Computed values

r²SCAN+U+rVV10 run on Cs2 La2 O10 Ti3 (space group C2/c) finished: unit cell volume (Z = 4) = 974.4 Å³
r²SCAN+rVV10 run on Ba5 O21 Si8 (space group C2/c) finished: unit cell volume = 2096 Å³, number of atoms in the cell = 136, volume per atom = 15.41 Å³
MS2 run on rocksalt ScN (space group Fm-3m) finished: unit cell volume = 90.84 Å³, number of atoms in the cell = 8, volume per atom = 11.36 Å³
r²SCAN+rVV10 run on cubic CsPbBr3 finished: unit cell volume (5 atoms) = 203.6 Å³
r²SCAN+U+rVV10 run on F6 Hg2 Mn1 (space group Pca21) finished: unit cell volume (72 atoms) = 977.8 Å³
PBE run on Nd4NiGa18 (space group I4/mmm) finished: unit cell volume (Z = 2) = 911.3 Å³
PET-MAD-S 1.6 (machine-learned potential) run on Os1 Sn2 (space group I4/mcm) finished: unit cell volume = 235.3 Å³, number of formula units Z = 4, volume per atom = 19.61 Å³
vdW-DF run on Hf1 O8 Si3 (space group C2) finished: unit cell volume = 391.1 Å³, number of atoms in the cell = 24
MACE-MPA-0 (machine-learned potential) run on SrSn (space group Cmcm) finished: unit cell volume = 279.7 Å³, number of atoms in the cell = 8
r²SCAN run on Ag2CuAl6 (space group P-3m1) finished: unit cell volume = 157.5 Å³, number of atoms in the cell = 9
PBEsol run on Cu1 Si1 Zr1 (space group P63/mmc) finished: unit cell volume = 92.52 Å³, number of formula units Z = 2, volume per atom = 15.42 Å³
r²SCAN+rVV10 run on F11 Kr3 Sb1 (space group P-1) finished: unit cell volume (30 atoms) = 488.7 Å³